FeO6RuSr2 (space group P4/mmm) / PET-OMat-S (machine-learned potential) / cell volume (Z = 1) 124.0 Å³
NiO3Pb (space group Pnma) / PBE+U / conventional cell volume 240.8 Å³ / number of atoms in the cell 20
RuV3 (space group Pm-3n) / PBEsol / unit cell volume (Z = 2) 104.9 Å³
CoFeGa (space group I4mm) / MACE-MPA-0 (machine-learned potential) / cell volume (Z = 2) 73.13 Å³
BeSe3Te2Zn4 (space group Imm2) / PET-OMat-S (machine-learned potential) / volume of the conventional unit cell 491.3 Å³ / number of atoms in the cell 20
Al3Bi2GaN2 (space group Cmm2) / MACE-MPA-0 (machine-learned potential) (remark: doubtful: it relaxed to a cell whose proportions differ from the given one's by over 8%) / unit-cell volume 320.5 Å³ / number of formula units Z 2 / volume per atom 20.03 Å³
ClKRb2S3Si (space group Cm) / LDA / unit cell volume (Z = 2) 427.8 Å³
CsCl-type LiAu (space group Pm-3m) / SevenNet-0 (machine-learned potential) / volume of the conventional unit cell (2 atoms) 30.86 Å³ / volume per atom 15.43 Å³
LiFe2TiO6 (space group P1) / r²SCAN / unit cell volume 98.10 Å³ / number of formula units Z 1
orthorhombic C2Cr3 / PBE / volume of the unit cell (20 atoms) 175.0 Å³
NSbV2 (space group P63/mmc) / HSE06 / unit cell volume 107.0 Å³ / number of atoms in the cell 8 / volume per atom 13.37 Å³
SnCo3Ge2 (space group P6/mmm) / PET-OMat-S (machine-learned potential) / unit cell volume 88.88 Å³ / number of formula units Z 1